| compound | space group | system | functional | remark | result |
|---|---|---|---|---|---|
| ordered Ta$_{0.75}$Nb$_{0.25}$S$_{2}$ | No. 166 | - | r2SCAN+rVV10 | - | plasma energy 4.13 eV; RMS Fermi velocity 5.13 ×10⁵ m/s; ρλ 15.9 ×10⁻¹⁶ Ω m²; lowest Drude plasma frequency 1.29 eV; ħω_p (max) 4.98 eV; best-axis ρλ 11.0 ×10⁻¹⁶ Ω m² |
| Ba$_{5}$Sb$_{2}$O$_{2}$ | No. 38 | - | HSE | - | calculated electronic band gap 0.91 eV |
| BaZnGa$_{2}$ | No. 166 | - | r²SCAN | - | mean Bader basin volume V$_{Bader}$ of Ba 30.0 Å3; mean Bader basin volume V$_{Bader}$ of Zn 20.1 Å3; mean Bader basin volume V$_{Bader}$ of Ga 25.3 Å3 |
| NbFeRhGa | No. 216 | - | r²SCAN | - | enthalpy of formation -0.40 eV atom⁻¹ |
| Cd$_{7}$Sn$_{2}$ | No. 162 | - | r²SCAN | - | density 8.092 g cm⁻³; average nearest-neighbor distance ⟨d$_{NN}$⟩ 3.045 Å; lattice parameter a 5.780 Å; c-axis length 7.265 Å; average Cd-site bond length (12 nearest neighbors) 3.210 Å |
| MgCd4Zn3S8 | Pm | neutral S vacancy (site 5 of 8), 32-atom cell, from the pure elements | SevenNet-0 (machine-learned potential) | - | ΔE$_{f}$ 2.38 eV |
| cinnabar-type mercury(II) selenide | - | mercury vacancy ($\mathrm{V_{Hg}}$) | r2SCAN+rVV10 with HSE06 band edges | - | (+2/0) defect level above the top of the valence band 0.48 eV; (+2/0) defect level below the bottom of the conduction band 0.94 eV; (0/-1) defect level above the top of the valence band 0.56 eV; (0/-1) defect level below the bottom of the conduction band 0.86 eV; (-1/-2) defect level above the top of the valence band 0.59 eV; (-1/-2) defect level below the bottom of the conduction band 0.83 eV |
| NaSrCaInBr$_{6}$ | No. 146 | - | GGA-PBEsol | - | θ$_{D}$ from elastic constants 131.7 K |
| NH4Sn(C2O4)F | P21/c | - | r2SCAN+rVV10 | - | convex hull distance ΔE$_{hull}$ 99 meV atom⁻¹; atomization energy per atom 4.61 eV atom⁻¹; density 2.95 g cm⁻³; formation energy per atom including spin-orbit coupling -1.126 eV atom⁻¹ |
| Al$_{3}$Sn | No. 221 | - | vdW-DF2 | doubtful | ⟨v$_{F}$⟩ 10.15 10⁵ m/s |
| Mg$_{2}$NbN$_{3}$ | No. 136 | - | r²SCAN | - | volume per atom 16.1 Å3/atom |
| Nb2H | C2/m | - | HSE | - | lowest optical phonon frequency at Γ (imaginary shown as negative) -445.3 1/cm |
| (1 1 1)-oriented double perovskite Ba$_{2}$ScNbO$_{6}$ surface | No. 225 | a half-occupied layer of Sc termination above BaO$_{3}$ | r²SCAN | - | offset of the empty surface band minimum below the bulk CBM 0.80 eV; isotropic part of the surface stress tensor (positive for tension) -1.0 N/m |
| Er$_{5}$Ni$_{2}$In$_{4}$ | No. 55 | - | r²SCAN | - | plasma energy 3.01 eV; RMS Fermi velocity 3.61 ×10⁵ m/s; ρλ 21.8 ×10⁻¹⁶ Ω m²; lowest Drude plasma frequency 1.75 eV; ħω_p (max) 4.23 eV; best-axis ρλ 12.6 ×10⁻¹⁶ Ω m² |
| ZnTiWO$_{6}$ | No. 143 | - | HSE | - | electronic contribution to the dielectric constant 4.67; min. optical phonon freq. (Γ point) 130 1/cm; top of the phonon spectrum at Γ with the LO–TO correction applied 876 1/cm |
| BeAg2SiSe4 | I-4 | - | PET-OMat-S (machine-learned potential) | - | G$_{Hill}$ 19.93 GPa; E$_{VRH}$ 53.44 GPa; elastic modulus C$_{11}$ 80.69 GPa; elastic modulus C$_{12}$ 48.40 GPa; elastic modulus C$_{13}$ 45.83 GPa; elastic modulus C$_{33}$ 66.00 GPa |